Calculated properties

According to r2SCAN meta-GGA, K4Sc3US8 in R-3m has a site moments (Sc) of 0.07 μB and a site moments (U) of 2.35 μB.
At the r²SCAN+U+rVV10 level, Rb2VCl6 in Immm shows a site moments (V) of 0.97 μB.
According to r2SCAN meta-GGA, La5Pt2O12 in C2/m has a site moments (Pt) of 0.17 μB.
At the r²SCAN+U level, Li6Co2OF11 in P1 shows a site moments (O) of -0.23 μB.
At the r2SCAN meta-GGA level, Tl3Mn2VSe6 in C2/m shows a site moments (Mn) of 4.05 μB and a site moments (V) of 2.02 μB.
At the r2SCAN meta-GGA level, NbNi2Ru in P4/mmm shows a site moments (Nb) of -0.06 μB, a site moments (Ni) of 0.29 μB and a site moments (Ru) of 0.15 μB.
According to r2SCAN meta-GGA, MgZr3Fe8 in R3m has a site moments (Mg) of -0.18 μB.
At the r2SCAN meta-GGA level, La3ScGe2 in Immm shows a site moments (Sc) of 0.39 μB and a site moments (Ge) of -0.06 μB.
According to r2SCAN meta-GGA, Sc3TiIn4 in P4/mmm has a site moments (Ti) of -1.03 μB.
According to r²SCAN+U, LiMnTiF6 in P321 has a site moments (Mn) of 4.26 μB and a site moments (Ti) of -0.71 μB.
At the r2SCAN meta-GGA level, Mn3Ni2Si in Fd-3m shows a site moments (Ni) of 0.22 μB.
According to r²SCAN+U, CuMg14VO16 in Pmmm has a site moments (Cu) of -0.40 μB and a site moments (V) of 1.93 μB.
At the r²SCAN+U level, Ni2TiO4 in Fd-3m shows a site moments (Ni) of 1.69 μB, a site moments (Ti) of 0.08 μB and a site moments (O) of 0.09 μB.
At the r²SCAN+U level, Ca7NiIr2O12 in R32 shows a site moments (Ni) of 1.67 μB and a site moments (Ir) of -0.44 μB.
At the r2SCAN meta-GGA level, ZrFe4B2 in P42/mnm shows a site moments (Zr) of -0.22 μB, a site moments (Fe) of 2.32 μB and a site moments (B) of -0.13 μB.
According to r2SCAN meta-GGA, Ba2Sr6RhIn in Fm-3m has a site moments (Ba) of 0.12 μB, a site moments (Rh) of 0.25 μB and a site moments (In) of -0.33 μB.
According to r2SCAN meta-GGA, CsRb2NpF6 in C2/m has a site moments (Np) of 3.43 μB.
At the r2SCAN meta-GGA level, MoPt6In in P4/mmm shows a site moments (Mo) of 0.87 μB.
At the r²SCAN+U level, LiCr2VO6 in R3 shows a site moments (V) of 0.24 μB.
According to r²SCAN+U, BaMn2CmO6 in P4/mmm has a site moments (Mn) of 3.10 μB and a site moments (Cm) of -6.64 μB.
At the r²SCAN+rVV10 level, RbPu2Cl5 in I4/mcm shows a site moments (Pu) of 5.37 μB.
At the r²SCAN+U level, BaMoF7 in P21/c shows a site moments (Mo) of 0.52 μB.
According to r²SCAN+U, Ca2FeIrO6 in C2/m has a site moments (Fe) of 3.94 μB and a site moments (Ir) of 0.92 μB.
According to r2SCAN meta-GGA, Cu2PaF8 in I-42m has a site moments (Cu) of 0.46 μB and a site moments (Pa) of -0.05 μB.